DFT results

At the PBE0 level, the lanthanum-tantalum pair (La_Hf–Ta_Hf) in HfO₂ (Pca2₁) (remark: some electrons of La_Hf–Ta_Hf(-4) may be the host's own; La_Hf–Ta_Hf(-4) may not be converged; some electrons of Ta_Hf(-3) may be the host's own) shows a pairing energy (isolated defects minus complex) for La_Hf⁻ + Ta_Hf³⁻ ⇌ (La_Hf–Ta_Hf)⁴⁻ of 0.01 eV.